Calculated properties

1. GaUCl6 (C2/m): r2SCAN+rVV10 field gradient Vzz (Ga) -1.15 ×10²¹ V/m², field gradient's asymmetry (Ga) 0.10, quadrupole coupling size (Ga) 4.76 MHz, highest NQR line (Ga) 2.38 MHz